rutile NbO2, Nb(3d) photoemission peak, reference: niobium, in space group 229 by r2SCAN meta-GGA → binding energy relative to the Fermi level 204.79 eV, binding energy shift ΔEB 2.49 eV, core-level binding energy shift due to initial-state effects 2.82 eV, screening contribution to ΔEB -0.33 eV